DFT results

With r2SCAN meta-GGA, we obtain for ScSn (Cmcm) (wavelength: 633, thickness: 10) a least plasma energy over polarisations of 2.53 eV, a ratio of the second-greatest to the greatest of the three principal plasma energies of 0.58, a reflectance at 633 nm of 45 %, a plasmonic quality −ε1/ε2 at 633 nm of 0.00, a lightness L* of 71 and a redness a* of 5.
With r2SCAN meta-GGA, we obtain for La2Bi2O7 (Fd-3m) a least plasma energy over polarisations of 1.65 eV, a ratio of the second-greatest to the greatest of the three principal plasma energies of 1, a share of sunlight that a flat surface absorbs of 80 %, a transmittance of daylight through a film 10 nm thick of 83 %, a plasmonic quality −ε1/ε2 at 633 nm of 0.00 and a reflectance at 633 nm of 16 %.
With r2SCAN meta-GGA, we obtain for LaMg2N2 (P-3m1) a least plasma energy over polarisations of 0.45 eV, a ratio of the second-greatest to the greatest of the three principal plasma energies of 1, a share of sunlight that a flat surface absorbs of 59 %, a transmittance of daylight through a film 10 nm thick of 79 %, a plasmonic quality −ε1/ε2 at 633 nm of 0.00 and a reflectance at 633 nm of 24 %.